Computed values

r2SCANh run on Tl2Cu7Mg16Al7Se32 [P-42m] finished: calculated band gap with spin-orbit coupling = 1.38 eV, density = 4.17 g/cm³, energy above competing phases = 37 meV/atom
HSE06 run on Y3BiTe2 [Immm] finished: calculated band gap with spin-orbit coupling = 0.00 eV
HSE06 run on CaLu1.75Al0.25O4 [Pnma], chemically disordered alloy finished: calculated band gap with spin-orbit coupling = 5.21 eV, calculated gap bowing = 1.09 eV, bowing with spin-orbit coupling = 1.22 eV
r²SCAN run on La3PtCu [C2/m] finished: calculated band gap with spin-orbit coupling = 0.00 eV
HSE06 run on La0.9Y0.1NbO4 [C2/c], chemically disordered alloy finished: calculated band gap with spin-orbit coupling = 5.35 eV, calculated least direct gap = 5.42 eV, calculated gap bowing = 0.08 eV
HSE06 run on Zn3Co2Al4O12 [C2/m] finished: calculated band gap with spin-orbit coupling = 4.40 eV
r²SCAN run on Na2ScOsO6 [C2/m] finished: calculated band gap with spin-orbit coupling = 0.00 eV
r²SCAN run on LaHfNi4Al2 [P-6m2] finished: calculated band gap with spin-orbit coupling = 0.00 eV
r²SCAN run on Mg3AgBi [P2_1/m] finished: calculated band gap with spin-orbit coupling = 0.00 eV
r²SCAN run on ScWMo4 [C2/m] finished: calculated band gap with spin-orbit coupling = 0.00 eV
r²SCAN run on Pt3Ag [Cmmm] finished: calculated band gap with spin-orbit coupling = 0.00 eV
HSE06 run on indium monoselenide (InSe) [Pmmn] finished: calculated band gap with spin-orbit coupling = 0.00 eV; vs experiment: InSe (phase not stated): band gap = 1.3 eV (300 K)
r²SCAN run on Sc3Pd12Bi [P4/mmm] finished: calculated band gap with spin-orbit coupling = 0.00 eV
HSE06 run on Sr2BiTe [Cmcm] finished: calculated band gap with spin-orbit coupling = 0.00 eV
r²SCAN run on Sr2Pd5Au5 [Pmmm] finished: calculated band gap with spin-orbit coupling = 0.00 eV
r²SCAN run on TaMoNi14 [P4/mmm] finished: calculated band gap with spin-orbit coupling = 0.00 eV
r²SCAN run on Hf2TiGa2 [P4/mbm] finished: calculated band gap with spin-orbit coupling = 0.00 eV
r²SCAN run on TiSnSe2 [R-3m] finished: calculated band gap with spin-orbit coupling = 0.00 eV
r2SCAN+rVV10 run on CaIn2Sb2 [R-3m] finished: calculated band gap with spin-orbit coupling = 0.00 eV
HSE06 run on LaCm3(PO4)4 [Cm] finished: calculated band gap with spin-orbit coupling = 6.00 eV
r²SCAN run on NiSnSe [P2_13] finished: calculated band gap with spin-orbit coupling = 0.00 eV
r2SCAN+rVV10 run on Sc4GeBiTe2 [P2/m] finished: calculated band gap with spin-orbit coupling = 0.00 eV
HSE06 run on Bi4SeS2 [R-3m] finished: calculated band gap with spin-orbit coupling = 0.00 eV
HSE06 run on Co2PtSe4 [Fd-3m] finished: calculated band gap with spin-orbit coupling = 0.00 eV